rhombohedral CuV$_{2}$(PO$_{4}$)$_{3}$ (R$\bar{3}$c) by r2SCAN+U -> unit cell volume (hexagonal axes) 1298 Å³, number of formula units Z 6
GeSi3 (P-6m2) by DFT (PBEsol) -> unit cell volume (8 atoms) 166.0 Å³
orthorhombic Sn$_{8}$Se$_{5}$STe$_{2}$ (F222) by PET-MAD-S 1.6 (machine-learned potential) -> unit cell volume 1817 Å³, number of formula units Z 4
tetragonal CdHgZn$_{2}$Te$_{4}$ (I$\bar{4}$) by DFT (PBEsol) -> unit cell volume 494.3 Å³, number of formula units Z 2